Simulation summary

Compound  Symmetry  System  Theory  Remark  Result
m-ZrO$_{2}$  -  defect pair of Al substituting for Zr and Sc substituting for Zr ($\mathrm{Al_{Zr}}$–$\mathrm{Sc_{Zr}}$)  PBE0  the host may rearrange around Al_Zr–Sc_Zr(0)  E$_{b}$ (isolated defects minus complex) for $\mathrm{Al_{Zr}}^{0}$ + $\mathrm{Sc_{Zr}}^{0}$ → ($\mathrm{Al_{Zr}}$–$\mathrm{Sc_{Zr}}$)$^{0}$ 1.12 eV
orthorhombic Ir$_{2}$MnTa  No. 47  (001)-plane biaxial strain: +1.5%, cell clamped out of plane  DFT-r2SCAN  not the ground state  calculated VBM–CBM gap 0.0 eV
monoclinic WCrO$_{4}$  No. 14  -  r2SCAN+U  -  V$_{zz}$ at the Cr nucleus 3.76 ×10²¹ V/m²; electric field gradient asymmetry η at the chromium nucleus 0.21; Cr NQCC (absolute value) 13.6 MHz; highest Cr NQR frequency 6.87 MHz; V$_{zz}$ at the W nucleus -34.9 ×10²¹ V/m²; electric field gradient asymmetry η at the tungsten nucleus 0.14
Y4Bi3  I-43d  -  DFT-PBEsol  -  near-Fermi-level density of states (DOS, window half-width ≈ 0.4 eV) 0.929 states/eV per atom
orthorhombic ThCuTlTe$_{3}$  No. 63  -  r2SCAN+rVV10  -  ΔH$_{f}$ -0.9 eV/atom
monoclinic TiHfMg$_{2}$N$_{4}$  No. 10  -  HSE06+SOC  -  intrinsic carrier concentration n$_{i}$ at T = 900 K 6.7e+15 cm⁻³
Ti2GeSiO8  I-4  on the lattice of Zr2GeSiO8  DFT-PBEsol  doubtful  directional harmonic mean hole mass ⟨1/m$_{h}$*⟩⁻¹ 1.771 m0
orthorhombic Al$_{4}$PdSr  No. 51  -  DFT-r2SCAN  -  electronic density of states at the Fermi level N(E$_{F}$) 0.28 per eV per atom
trigonal Nb$_{2}$MnSr$_{3}$O$_{9}$  No. 164  -  r2SCAN+U  -  average Sr Bader charge 1.65 e; average Mn Bader charge 1.57 e; average Nb Bader charge 2.83 e; average O Bader charge -1.35 e
triclinic Ba$_{2}$CoAs$_{2}$O$_{8}$  No. 2  -  r2SCAN+U shifted to the HSE06 gap  -  refractive index at 589 nm at 41° to the c axis 1.73; index of refraction at 589 nm along a principal axis tilted 35° from a 1.76; refractive index at 589 nm at 50° to the c axis 1.78
BaSb2S4  P21/c  -  r2SCAN+rVV10  -  Ba RMS displacement per axis at 0 K 0.043 Å; Sb RMS displacement per axis at 0 K 0.042 Å; S RMS displacement per axis at 0 K 0.058 Å
NaCl-type TlBr  -  -  r2SCAN+rVV10  -  gravimetric heat capacity at constant volume (298 K) 0.174 J g⁻¹ K⁻¹
monoclinic CaSbF$_{5}$  No. 14  -  DFT-r2SCAN  -  r.m.s. amplitude of vibration of fluorine parallel to the a axis at 298 K 0.150 Å; rms displacement of F along the b axis at 298 K 0.144 Å; r.m.s. amplitude of thermal vibration of F along the c-axis at T = 298 K 0.130 Å
monoclinic In$_{2}$Ni$_{4}$La$_{2}$Ca  No. 12  -  DFT-r2SCAN  -  ε$_{1}$ at 633 nm -0.95; absorptive part ε$_{2}$ of the complex permittivity for 633 nm light 18
tetragonal Rb$_{3}$Sb$_{2}$OCl$_{10}$  No. 139  -  r2SCAN+rVV10  -  ħω_p (intraband, unscreened) 1.26 eV; solar-weighted absorptance of an optically thick sample 89 %; visible light transmittance of a 10 nm film 96 %; spectral width of the hyperbolic regime 0.00 eV; avg. Im ε$_{inter}$ for λ from 800 to 2500 nm 1.2
β-HfMo2O8  C2/c  N on O's site, site 8f at 0.13 0.46 0.66  r2SCAN with HSE06 band edges  -  (3+/2+) charge transition level above the VBM 1.36 eV; (3+/2+) charge transition level below the CBM 3.01 eV